HSE gives Ta6W5Nb (space group Immm, No. 71) a volume of 16.9 Å^3/atom.
r²SCAN gives NiCr5S8 (space group P-1) a shear modulus μ of 51.4 GPa, an elastic modulus (E) of 128 GPa, a Poisson's ratio of 0.25, a mass per unit volume of 4.09 g/cc, a bulk modulus of elasticity of 83.3 GPa and an elastic anisotropy index Aᵁ of 0.20.
r²SCAN+U+rVV10 shifted to the HSE06 gap predicts that CuFeBr2Cl2 (space group C2) has a theoretical absorption onset relative to the band gap of 0.10 eV, a photon energy hν at the 10 per micron onset of direct absorption of 2.14 eV, a direct optical absorption coefficient α at λ = 589 nm of 0.00 per μm and a limiting efficiency of a 0.5-micrometre-thick solar cell based on the direct absorption spectrum of 18.4 %.
r²SCAN gives Zr10AlSnSb4 (space group I422) a principal component of the electric field gradient at the antimony site of 12.3 ×10²¹ V/m², a ηQ(Sb) of 0.82, an unsigned quadrupole coupling constant (QCC) of Sb of 161 MHz and a highest Sb NQR frequency of 43.9 MHz.
Boltzmann equation in PET-MAD, on a structure that the potential relaxed and DFT didn't predicts that yttrium borate (space group C2/c, No. 15) (temperature: 300, grain: 20) has a Tr(κL)/3 at 300 K (BTE, ML interatomic potential) of 6.40 W/(m·K), a maximum directional lattice thermal conductivity κ_lat at T = 300 K (BTE with MLIP force constants) of 7.31 W/(m·K), a lattice thermal conductivity along the least conductive direction at 300 K (BTE, machine-learned potential) of 5.80 W/(m·K), a lattice thermal conductivity anisotropy ratio κ_max/κ_min at 300 K (BTE, machine-learned potential) of 1.26, a directionally averaged lattice thermal conductivity κL of the isotopically pure crystal at 300 K from the phonon BTE with an ML potential of 6.42 W/(m·K) and a MLIP-predicted mean relative line width of the phonon modes at 300 K from the Peierls-Boltzmann equation of 1.70 %.
r²SCAN gives LiNb10O18 (space group P21/c, No. 14) (remark: metallic, and in good metals electrons carry most of the heat) a K/G of 2.02, a vl of 7.06 km s⁻¹, a vt of 3.86 km s⁻¹, a Debye-averaged speed of sound of 4.30 km s⁻¹, a Debye temperature TD of 555 K and a minimal lattice thermal conductivity (k_min) of 1.5 W/(m·K).
r²SCAN+rVV10 gives manganese phosphorus triselenide (space group R-3, No. 148) (evaluated at temperature T = 600 K) a wavenumber below which vibrational modes carry 50% of the heat current of 41 1/cm and a wavenumber below which vibrational modes carry 90% of the heat current of 77 1/cm.
r²SCAN gives the (111) surface of double perovskite Ba2YSbO6 (terminated by a half-occupied layer of Y, with BaO3 beneath) a surface energy per unit area of 1.68 J m-2.
r²SCAN predicts that Mg2BeCd3Te6 (space group P3m1, No. 156) (remark: doubtful) has an average κL at 300 K of 2.575 W/(m·K), a lattice thermal conductivity κL along c at 300 K of 2.125 W/(m·K) and a lattice thermal conductivity (κxx + κyy + κzz)/3 at 300 K with one isotope per element of 2.616 W/(m·K).
r²SCAN gives KCuSe (space group P63/mmc, No. 194) a mean polar LO phonon energy of 22 meV.
r²SCAN+rVV10 gives AgTi2Te4 (space group P-1) a minimum titanium–tellurium bond distance d_min of 2.74 angstrom and a minimum silver–tellurium bond distance d_min of 2.91 angstrom.
BEEF-vdW predicts that RuAu3 (space group Cmmm, No. 65) has a softest optical mode frequency at q = 0 (negative if unstable) of 39.57 1/cm.
HSE predicts that NiV2S4 (space group P-1, No. 2) has an average DOS within approximately ±0.4 eV of the Fermi level of 0.294 states/eV per atom.
r²SCAN+rVV10 gives In2CrTeO8 (space group Cmmm, No. 65) (remark: doubtful: it includes the strain energy of another functional's geometry) an E_f of -1.71 eV atom⁻¹.
r²SCAN gives interstitial Ni in amorphous Nb2O5 (mean over sites) (remark: the same calculation in HSE06 failed its lab check; a learned potential made the glass) an E(3+/2+) - E_VBM of 0.82 eV, an E(2+/+) - E_VBM of 2.63 eV, an E(+/0) - E_VBM of 3.22 eV and an E(4+/2+) - E_VBM of 0.57 eV.
HSE predicts that Zr2Co2SnTe (space group P-4m2, No. 115) (temperature: 300) has a phonon thermal conductivity in the direction of highest conductivity at 300 K from HSE06 Boltzmann transport calculations of 22.08 W/(m·K), a κL,avg (300 K, isotopically pure, BTE, HSE06) of 23.51 W/(m·K), a τ_4ph⁻¹/τ_tot⁻¹ for heat-carrying phonons at T = 300 K (HSE06, Boltzmann equation) of 4.4 %, a κ-weighted median phonon MFP (HSE06, BTE, 300 K) of 39.7 nm, a κL along a at 300 K (HSE06, BTE) of 21.61 W/(m·K) and a κL along b at 300 K (BTE, HSE06) of 21.61 W/(m·K).
r²SCAN gives Nb2V3Ge (space group R-3m, No. 166) a mean Bader effective charge QB of Nb of 0.46 e, a mean Bader effective charge QB of V of 0.14 e and a mean Bader effective charge QB of Ge of -1.32 e.
r²SCAN with HSE06 band edges gives H in an interstitial position in In2MoO6 (space group P42/mnm, No. 136) (remark: further charges may be stable; Its formation energy is below zero at every Fermi level, so either the crystal takes up this defect in bulk, or a competing phase that would limit it isn't listed) a PL FWHM (300 K, hole capture, initial charge 0) of 0.53 eV.
r²SCAN+D3(BJ) gives In2Al3PAs4 (space group I-4m2, No. 119) a softest optical mode frequency at q = 0 (negative if unstable) of 50.26 1/cm, an average high-frequency dielectric constant of 9.169 and a zero-frequency electronic refractive index (directional average) of 3.028.
r²SCAN+rVV10 gives ReOF3 (space group P42/mnm, No. 136) an occupation n_5d per Re atom of 4.2, a Re 5d-band center vs. EF (occupied states) of -5.60 eV, an occupation n_2p per O atom of 4.7, an O 2p-band center vs. EF (occupied states) of -5.49 eV, an occupation n_2p per F atom of 5.4 and a F 2p-band center vs. EF (occupied states) of -5.39 eV.
r²SCAN + spin-orbit coupling predicts that hole transport in Au2SnF8 (space group P-1, No. 2) (remark: The undoped crystal's own electrons and holes change the coefficient by 10 μV/K or more up to 10¹⁸ per cm³ at 900 K, and the second set's often at heavier doping and lower temperature too. Those values hang on the gap, and on giving electrons and holes the same relaxation time. r2SCAN usually makes a gap too narrow. HSE06 gives these bands a gap of 3.03 eV; The holes are so heavy that they may hop rather than move in bands, which the calculation assumes) has a Seebeck coefficient α for a doping density of 1e+18/cm³ at 600 K of 884 μV/K, a Seebeck coefficient α for a doping density of 1e+19/cm³ at 600 K of 686 μV/K, a Seebeck coefficient α for a doping density of 1e+20/cm³ at 600 K of 488 μV/K and a Seebeck coefficient α for a doping density of 1e+21/cm³ at 600 K of 289 μV/K.
PBE0 gives interstitial F adjacent to H in an interstitial position in fluorite calcium fluoride a binding energy of the complex (positive if bound) for (F_{i}–H_{i})^{•} formed from F_{i}^{×} + H_{i}^{•} of 0.20 eV, a binding energy of the complex (positive if bound) for (F_{i}–H_{i})^{×} formed from F_{i}′ + H_{i}^{•} of 1.48 eV and a binding energy of the complex (positive if bound) for (F_{i}–H_{i})′′ formed from F_{i}′ + H_{i}′ of -0.35 eV.
r²SCAN+U and HSE06 predicts that Ba2BiCoO5 (space group Cmc21) (remark: has imaginary modes) has a high-frequency dielectric constant of 4.60, a n of 2.14, a birefringence of 0.188, a sub-gap reflectivity R of 0.132, an electronic polarizability of 20.4 Å³ per formula unit and a highest LO frequency of the IR-active modes of 657 1/cm.
r²SCAN + spin-orbit coupling gives holes in CaCuScTe2Se (space group Cmcm) (remark: The undoped crystal's own electrons and holes change the coefficient by 10 μV/K or more up to 10¹⁸ per cm³ at 600 K and up to 10¹⁹ at 900 K, and the second set's often at heavier doping and lower temperature too. Those values hang on the gap, and on giving electrons and holes the same relaxation time. r2SCAN usually makes a gap too narrow. HSE06 gives these bands a gap of 0.84 eV) a Seebeck coefficient α for a doping density of 1e+18/cm³ at 300 K of 379 μV/K, a Seebeck coefficient α for a doping density of 1e+19/cm³ at 300 K of 198 μV/K, a Seebeck coefficient α for a doping density of 1e+20/cm³ at 300 K of 88 μV/K and a Seebeck coefficient α for a doping density of 1e+21/cm³ at 300 K of 28 μV/K.